DFT results

## AlRhTm (Pnma, no. 62)
r2SCAN meta-GGA results
ΔE_hull: 0.0 meV/atom
electronic DOS g(EF): 0.49 per eV per atom
γ_bare: 3.51 mJ/(mol K²)
volumetric mass density: 9.01 g/cc

## PdRh2Mg8 (C2/m, no. 12)
r2SCAN meta-GGA results
ΔE_hull: 24 meV/atom
crystal binding energy relative to isolated atoms: 2.98 eV/atom
electronic DOS g(EF): 0.32 per eV per atom
γ_bare: 8.4 mJ/(mol K²)
volumetric mass density: 4.35 g/cc

## GaCr6As (R-3, no. 148)
r2SCAN meta-GGA results
ΔE_hull: 165 meV/atom
crystal binding energy relative to isolated atoms: 3.30 eV/atom
electronic DOS g(EF): 0.21 per eV per atom
γ_bare: 3.92 mJ/(mol K²)
volumetric mass density: 6.52 g/cc

## SnAu3Sr2 (Imm2, no. 44)
r2SCAN meta-GGA results
ΔE_hull: 85 meV/atom
crystal binding energy relative to isolated atoms: 3.57 eV/atom
electronic DOS g(EF): 0.53 per eV per atom
γ_bare: 7.44 mJ/(mol K²)
volumetric mass density: 8.81 g/cc
formation energy E_f calculated with spin–orbit coupling (SOC): -0.722 eV/atom